First-principles data

When Ba₄SrMgN₂Bi₂ [Cmmm] is calculated with SevenNet-0 (machine-learned potential), the volume is 31.8 Å³/atom.

When electrons trapped by the film itself in non-crystalline O₇₅W₂₅ is calculated with HSE06 hybrid DFT (remark: this method failed its lab check; a learned potential made the glass; often metastable), the standard deviation over sites of the transition level above valence band (-1/-2) is 0.17 eV.